Computed values

Q: What does HSE06 hybrid DFT give for a substitutional Mg impurity at the Zr site adjacent to a substitutional Mg impurity at the Zr site (Mg_Zr–Mg_Zr) in monoclinic ZrO2?
A: The magnetic moment (q = -2) is 0 Bohr magnetons and the magnetic moment (q = -4) is 0 Bohr magnetons.

Q: What does r2SCAN meta-GGA give for AgPt5P2 [Immm]?
A: The average volume per atom is 15.9 A^3/atom.

Q: What does r2SCAN meta-GGA give for Ga2Ta [Cmcm]?
A: The Fermi-level DOS including spin-orbit effects is 0.32 per eV per atom.

Task: estimate the r2SCAN+rVV10 with HSE06 band edges result for antisite Se on the Te sublattice (Se_Te) in Ba2GeTe2Se2 [P2_1/m] (crystallographic site 2e at (0.61, 0.25, 0.4), synthesis conditions most favoring the defect).
Answer: defect formation energy at the valence band maximum (q = 0) -0.03 eV and defect formation energy at the valence band maximum (q = -2) 3.27 eV